r2SCAN+rVV10 run on triclinic C12H12Cl2N2O3 (space group P-1, No. 2) finished: per-atom electron population of the occupied N(2p) states = 3.2, centre of gravity of the occupied N 2p states with respect to the top of the valence band = -5.71 eV, per-atom electron population of the occupied Cl(3p) states = 5.1, centre of gravity of the occupied Cl 3p states with respect to the top of the valence band = -3.19 eV
r2SCAN run on trigonal AuNiAs2 (space group P-3m1, No. 164) finished: per-atom electron population of the occupied Ni(3d) states = 8.8, occupied Ni 3d band center relative to the Fermi level = -2.33 eV, per-atom electron population of the occupied Au(5d) states = 9.6, occupied Au 5d band center relative to the Fermi level = -4.75 eV, per-atom electron population of the occupied As(4s) states = 1.8, occupied As 4s band center relative to the Fermi level = -11.24 eV
r2SCAN run on Ir2InGa2 (space group P4/mbm) finished: per-atom electron population of the occupied Ir(5d) states = 8.1, occupied Ir 5d band center relative to the Fermi level = -3.09 eV, per-atom electron population of the occupied In(5s) states = 1.1, occupied In 5s band center relative to the Fermi level = -6.06 eV, per-atom electron population of the occupied In(5p) states = 1.8, occupied In 5p band center relative to the Fermi level = -5.04 eV
r2SCAN run on FeRh5Ga2 (space group I4/mmm) finished: per-atom electron population of the occupied Ga(4p) states = 2.1, occupied Ga 4p band center relative to the Fermi level = -4.50 eV
r2SCAN+rVV10 run on triclinic C10H17NO (space group P-1, No. 2) finished: per-atom electron population of the occupied N(2p) states = 3.2, centre of gravity of the occupied N 2p states with respect to the top of the valence band = -4.44 eV
r2SCAN run on Ca2ZnAl2 (space group Immm) finished: per-atom electron population of the occupied Zn(3d) states = 9.9, occupied Zn 3d band center relative to the Fermi level = -7.52 eV, per-atom electron population of the occupied Al(3p) states = 3.1, occupied Al 3p band center relative to the Fermi level = -2.36 eV
r2SCAN+rVV10 run on hexagonal PtY6Sb2 (space group P-62m, No. 189) finished: per-atom electron population of the occupied Sb(5p) states = 3.8, occupied Sb 5p band center relative to the Fermi level = -3.21 eV
r2SCAN run on Rb3NaTiO4 (space group P21/c) finished: per-atom electron population of the occupied Rb(4p) states = 6.0, centre of gravity of the occupied Rb 4p states with respect to the top of the valence band = -9.70 eV, per-atom electron population of the occupied Ti(3d) states = 2.2, centre of gravity of the occupied Ti 3d states with respect to the top of the valence band = -1.58 eV, per-atom electron population of the occupied O(2p) states = 5.1, centre of gravity of the occupied O 2p states with respect to the top of the valence band = -0.98 eV
r2SCAN run on tetragonal Ga3Pr5 (space group P4/ncc, No. 130) finished: per-atom electron population of the occupied Pr(5d) states = 2.1, occupied Pr 5d band center relative to the Fermi level = -1.28 eV, per-atom electron population of the occupied Ga(4s) states = 1.2, occupied Ga 4s band center relative to the Fermi level = -5.90 eV, per-atom electron population of the occupied Ga(4p) states = 2.3, occupied Ga 4p band center relative to the Fermi level = -1.33 eV
r2SCAN run on tetragonal Pd8Y (space group I4/mmm, No. 139) finished: per-atom electron population of the occupied Y(4d) states = 1.9, occupied Y 4d band center relative to the Fermi level = -2.78 eV, per-atom electron population of the occupied Pd(4d) states = 9.3, occupied Pd 4d band center relative to the Fermi level = -2.41 eV
r2SCAN+rVV10 run on monoclinic U2Tl3LiSe6 (space group C2/m, No. 12) finished: per-atom electron population of the occupied Tl(6s) states = 1.9, occupied Tl 6s band center relative to the Fermi level = -5.10 eV, per-atom electron population of the occupied Tl(6p) states = 0.9, per-atom electron population of the occupied U(6d) states = 2.4, per-atom electron population of the occupied U(5f) states = 2.9, occupied U 5f band center relative to the Fermi level = -1.00 eV
r2SCAN run on tetragonal InPd5Si (space group P4/mmm, No. 123) finished: per-atom electron population of the occupied Pd(4d) states = 9.3, occupied Pd 4d band center relative to the Fermi level = -2.83 eV, per-atom electron population of the occupied In(5s) states = 1.1, occupied In 5s band center relative to the Fermi level = -6.01 eV, per-atom electron population of the occupied In(5p) states = 1.9, occupied In 5p band center relative to the Fermi level = -3.50 eV
r2SCAN run on TaRuIrGa (space group I-4m2) finished: per-atom electron population of the occupied Ga(4s) states = 1.1, occupied Ga 4s band center relative to the Fermi level = -7.99 eV, per-atom electron population of the occupied Ga(4p) states = 2.4, occupied Ga 4p band center relative to the Fermi level = -4.43 eV
r2SCAN run on tetragonal Ga3InCu4La2 (space group P-4m2, No. 115) finished: per-atom electron population of the occupied In(5s) states = 1.1, occupied In 5s band center relative to the Fermi level = -5.67 eV, per-atom electron population of the occupied In(5p) states = 2.2, occupied In 5p band center relative to the Fermi level = -2.76 eV, per-atom electron population of the occupied Ga(4s) states = 1.3, occupied Ga 4s band center relative to the Fermi level = -6.28 eV
r2SCAN run on tetragonal Al2Rh4NiFe (space group P4/mmm, No. 123) finished: per-atom electron population of the occupied Fe(3d) states = 6.4, occupied Fe 3d band center relative to the Fermi level = -4.21 eV, per-atom electron population of the occupied Ni(3d) states = 8.6, occupied Ni 3d band center relative to the Fermi level = -2.32 eV, per-atom electron population of the occupied Rh(4d) states = 8.4, occupied Rh 4d band center relative to the Fermi level = -3.16 eV
r2SCAN run on La3CoCu2 (space group Pnma) finished: per-atom electron population of the occupied Cu(3d) states = 9.7, occupied Cu 3d band center relative to the Fermi level = -3.21 eV
r2SCAN run on orthorhombic PtY3Ge2 (space group Pnma, No. 62) finished: per-atom electron population of the occupied Ge(4p) states = 3.2, occupied Ge 4p band center relative to the Fermi level = -2.36 eV
r2SCAN run on monoclinic PtCa3Si3 (space group C2/m, No. 12) finished: per-atom electron population of the occupied Pt(5d) states = 9.1, occupied Pt 5d band center relative to the Fermi level = -3.71 eV, per-atom electron population of the occupied Si(3p) states = 3.5, occupied Si 3p band center relative to the Fermi level = -2.60 eV
r2SCAN run on tetragonal VNa3S4 (space group P-421c, No. 114) finished: per-atom electron population of the occupied V(3d) states = 3.7, centre of gravity of the occupied V 3d states with respect to the top of the valence band = -2.31 eV, per-atom electron population of the occupied S(3p) states = 4.8, centre of gravity of the occupied S 3p states with respect to the top of the valence band = -1.74 eV
r2SCAN run on hexagonal Al3La2Ge (space group P-6m2, No. 187) finished: per-atom electron population of the occupied Ge(4s) states = 1.2, occupied Ge 4s band center relative to the Fermi level = -9.14 eV, per-atom electron population of the occupied Ge(4p) states = 3.0, occupied Ge 4p band center relative to the Fermi level = -2.91 eV
r2SCAN run on orthorhombic AuPd2Ta (space group Pmmm, No. 47) finished: per-atom electron population of the occupied Ta(5d) states = 3.8, occupied Ta 5d band center relative to the Fermi level = -2.95 eV, per-atom electron population of the occupied Pd(4d) states = 9.2, occupied Pd 4d band center relative to the Fermi level = -3.64 eV, per-atom electron population of the occupied Au(5d) states = 9.6, occupied Au 5d band center relative to the Fermi level = -4.95 eV
r2SCAN run on orthorhombic CdSr3O4 (space group Cmmm, No. 65) finished: per-atom electron population of the occupied Cd(4d) states = 10, centre of gravity of the occupied Cd 4d states with respect to the top of the valence band = -6.58 eV, per-atom electron population of the occupied O(2p) states = 5.3, centre of gravity of the occupied O 2p states with respect to the top of the valence band = -0.96 eV
r2SCAN run on orthorhombic Hf3CTe (space group Cmcm, No. 63) finished: per-atom electron population of the occupied Hf(5d) states = 3.1, occupied Hf 5d band center relative to the Fermi level = -2.94 eV, per-atom electron population of the occupied C(2p) states = 3.3, occupied C 2p band center relative to the Fermi level = -3.92 eV, per-atom electron population of the occupied Te(5s) states = 1.6, occupied Te 5s band center relative to the Fermi level = -13.57 eV
r2SCAN+rVV10 run on monoclinic PaTl2Rb3Se6 (space group C2/m, No. 12) finished: per-atom electron population of the occupied Pa(5f) states = 1.6, occupied Pa 5f band center relative to the Fermi level = -1.42 eV, per-atom electron population of the occupied Se(4p) states = 4.6, occupied Se 4p band center relative to the Fermi level = -1.92 eV